First-principles data

CrPt3 in P63/mmc, cell parameters taken from CrCo3; PBEsol+DMFT; electronic specific-heat coefficient γ: 13.588 mJ/(mol K²)
Nb2S3Se in Pm; PBEsol+DMFT; electronic specific-heat coefficient γ: 12.228 mJ/(mol K²)
Pt7Co in I4/mmm, on the lattice of Rh7Co; PBEsol+DMFT; electronic specific-heat coefficient γ: 81.76 mJ/(mol K²)
L12 Ni3Pt in Pm-3m, under biaxial strain of +1% in the (110) plane; PBEsol+DMFT; electronic specific-heat coefficient γ: 43.16 mJ/(mol K²)
Ag3Ni5 in Cmmm; PBEsol+DMFT; electronic specific-heat coefficient γ: 129.84 mJ/(mol K²)
GaPd2Sc in P63/mmc; PBEsol+DMFT; electronic specific-heat coefficient γ: 6.328 mJ/(mol K²)
GaRh2V in P4/mmm; PBEsol+DMFT; electronic specific-heat coefficient γ: 8.196 mJ/(mol K²)
CoAlGe in P4/nmm; PBEsol+DMFT; electronic specific-heat coefficient γ: 5.292 mJ/(mol K²)
Co5Ir2 in C2/m, (001) facet, slab thickness = 5.6 Å; PBEsol+DMFT; electronic specific-heat coefficient γ: 89.95 mJ/(mol K²)
Co3Si2Zr in P6/mmm; PBEsol+DMFT; electronic specific-heat coefficient γ: 8.514 mJ/(mol K²)
Co2Ga2Y in I4/mmm; PBEsol+DMFT; electronic specific-heat coefficient γ: 7.445 mJ/(mol K²)
AlNV2 in P63/mmc, (11-20) facet, slab thickness = 4.3 Å; PBEsol+DMFT; electronic specific-heat coefficient γ: 9.356 mJ/(mol K²)
AlLu3Ru2 in P4/mmm; PBEsol+DMFT; electronic specific-heat coefficient γ: 7.572 mJ/(mol K²)
TaV4Zr in F-43m, 1/1 SL; PBEsol+DMFT; electronic specific-heat coefficient γ: 36.240 mJ/(mol K²)
Ni2S3Ta in P21/m; PBEsol+DMFT; electronic specific-heat coefficient γ: 11.046 mJ/(mol K²)
Co4NbTi5 in P4/mmm; PBEsol+DMFT; electronic specific-heat coefficient γ: 41.47 mJ/(mol K²)